{"compound": "iron iridium boride Fe3Ir5B2", "space_group": "P4/mbm, No. 127", "method": "r2SCAN", "bulk modulus B0 [GPa]": 270}
{"compound": "CaSiSe3", "space_group": "Pm-3m, No. 221", "method": "GAM", "bulk modulus B0 [GPa]": 50}